- monoclinic ScAlO₃ [P2₁/m, no. 11]: DFT (LDA) volume of the unit cell (Z = 2) 114.5 Å³
- CsLaCd3Te5 [R3m]: DFT-r2SCAN unit-cell volume (hexagonal axes) 1158 Å³, number of formula units Z 3
- orthorhombic MgSiO₃ [Ibam, no. 72]: DFT-PBE cell volume V (40 atoms) 574.4 Å³
- tetragonal LaPb₂ [I4₁/amd, no. 141]: GAM unit cell volume (Z = 4) 442.8 Å³
- Ag5Au3S4 [P1]: DFT-r2SCAN conventional cell volume 271.8 Å³, number of formula units Z 1
- CaHF [P4/nmm]: DFT-HSE06 unit cell volume 81.41 Å³, number of formula units Z 2
- C49 TiSi₂ [Cmcm, no. 63]: PET-OMat-S (machine-learned potential) cell volume 172.7 Å³, number of formula units Z 4, volume per atom 14.39 Å³
- ScNbIn [I4mm]: PET-OMat-S (machine-learned potential) conventional cell volume 126.2 Å³, number of atoms in the cell 6
- rhombohedral LiInHf₂O₆ [R3, no. 146]: WC volume of the conventional unit cell (hexagonal axes, 30 atoms) 364.2 Å³
- NaYbP2S6 [P-1]: r²SCANh conventional cell volume 447.2 Å³, number of atoms in the cell 20
- NaCoPtO4 [Pnma]: DFT-r2SCAN unit-cell volume (28 atoms) 277.5 Å³
- orthorhombic Cu₂AlS₃ [Imm2, no. 44]: DFT-r2SCAN volume of the unit cell 217.2 Å³, number of atoms in the cell 12
- monoclinic Ba₂S₃ [Cm, no. 8]: r²SCAN+rVV10 unit cell volume (Z = 2) 308.5 Å³, volume per atom 30.85 Å³
- rhombohedral HfTa₂Nb₂Ge₅ [R3m, no. 160]: DFT-r2SCAN conventional cell volume (hexagonal axes, 30 atoms) 549.6 Å³
- tetragonal Mg₄CdIn₃ [P4/mmm, no. 123]: DFT-r2SCAN volume of the unit cell 178.6 Å³, number of formula units Z 1
- cubic Al₄AsP₃ [P4̄3m, no. 215]: MACE-MPA-0 (machine-learned potential) unit cell volume (8 atoms) 170.3 Å³, volume per atom 21.29 Å³
- trigonal PtCu₂ [P3̄m1, no. 164]: PET-OMat-S (machine-learned potential) unit-cell volume (3 atoms) 39.95 Å³
- Y3Sc3C2 [C2]: DFT-r2SCAN unit-cell volume (Z = 2) 361.0 Å³, volume per atom 22.56 Å³
- wurtzite GaSb [P63mc]: DFT-PBE cell volume V (Z = 2) 120.1 Å³
- Ni2InSn [Fm-3m]: DFT-PBE unit-cell volume 255.0 Å³, number of atoms in the cell 16, volume per atom 15.94 Å³
- Y3CuAl3Ge2 [P-62m]: DFT-r2SCAN cell volume 176.7 Å³, number of atoms in the cell 9
- triclinic C₁₂H₁₀Cl₂HgN₂O₄ [P1̄, no. 2]: HSE06+D3(BJ) unit cell volume (Z = 1) 347.6 Å³
- hexagonal TaC [P6₃/mmc, no. 194]: PET-OMat-S (machine-learned potential) volume of the conventional unit cell (Z = 2) 52.79 Å³, volume per atom 13.20 Å³
- orthorhombic MgCa₃O₄ [Cmmm, no. 65]: PET-OMat-S (machine-learned potential) volume of the conventional unit cell (16 atoms) 209.3 Å³, volume per atom 13.08 Å³
- hexagonal GeO₂: rSCAN volume of the unit cell (9 atoms) 121.4 Å³, volume per atom 13.49 Å³
- trigonal Sb₂AlP₃ [P3m1, no. 156]: DFT-PBE unit cell volume 175.8 Å³, number of atoms in the cell 6, volume per atom 29.30 Å³
- monoclinic Ta₂PdS₆ [C2/m, no. 12]: optB86b-vdW unit-cell volume (Z = 2) 348.5 Å³, volume per atom 19.36 Å³
- rhombohedral Ga₂Al₂BSb₅ [R3m, no. 160]: DFT (LDA) unit cell volume (hexagonal axes, 30 atoms) 784.7 Å³
- monoclinic V₂Mn₂C₃ [C2/m, no. 12]: DFT-PBEsol unit cell volume 133.1 Å³, number of formula units Z 2
- cubic Zr₃AlC [Pm3̄m, no. 221]: OFR2 unit-cell volume 91.00 Å³, number of atoms in the cell 5, volume per atom 18.20 Å³
- monoclinic YInGe₂O₇ [C2, no. 5]: DFT-PBEsol cell volume (22 atoms) 294.8 Å³, volume per atom 13.40 Å³
- orthorhombic Ti₃MoN₂ [Imma, no. 74]: MACE-MPA-0 (machine-learned potential) cell volume V (Z = 4) 294.0 Å³, volume per atom 12.25 Å³